Calculated properties

r²SCAN+SOC predicts that ZrNiRhPd (space group Pmmm) has a zirconium orbital moment m_orb for S ∥ a of -0.002 μ_B, a nickel orbital moment m_orb for S ∥ a of 0.030 μ_B, a palladium orbital moment m_orb for S ∥ a of 0.007 μ_B, an orbital magnetic moment of zirconium with spins along the b axis of -0.002 μ_B and an orbital magnetic moment of nickel with spins along the b axis of 0.034 μ_B.
r²SCAN+SOC predicts that VMn4Ga3 (space group P4/mmm) has a V orbital moment for magnetization along the c axis of -0.021 μ_B and a vanadium orbital moment m_orb for S ∥ a of -0.022 μ_B.
r²SCAN+SOC predicts that FeCu2 (space group I4/mmm) has a Fe orbital moment for magnetization along the c axis of 0.050 μ_B, a Cu orbital moment for magnetization along the c axis of 0.004 μ_B and a copper orbital moment m_orb for S ∥ a of 0.004 μ_B.
r²SCAN+SOC gives VCrRuSi (space group F-43m) a vanadium orbital moment m_orb for S ∥ a of -0.007 μ_B, a chromium orbital moment m_orb for S ∥ a of 0.014 μ_B and a ruthenium orbital moment m_orb for S ∥ a of 0.012 μ_B.
r²SCAN+SOC predicts that CaCoGa (space group P4/nmm) has a Co orbital moment for magnetization along the c axis of 0.058 μ_B and a cobalt orbital moment m_orb for S ∥ a of 0.071 μ_B.
r²SCAN+SOC predicts that CoIr (space group P4/mmm) has a Co orbital moment for magnetization along the c axis of 0.061 μ_B.
r²SCAN+SOC predicts that NaAgRuCl6 (space group P-31c) has a m_orb(Ru) for M ∥ [0 1 −0.84] of 0.109 μ_B, a m_orb(Cl) for M ∥ [0 1 −0.84] of 0.007 μ_B, a m_orb(Ru) for M ∥ [0 1 0.40] of 0.099 μ_B and a m_orb(Cl) for M ∥ [0 1 0.40] of 0.006 μ_B.
r²SCAN+SOC gives RhPd8Au2 (space group C2/m) an orbital magnetic moment of gold with spins along the b axis of 0.041 μ_B.